* Sr₃YS₄ [No. 65]: r²SCAN+rVV10 elastic modulus c11 117 GPa, elastic modulus c12 20.1 GPa, elastic modulus c13 58.6 GPa, elastic modulus c22 157 GPa, elastic modulus c23 18.6 GPa, elastic modulus c33 117 GPa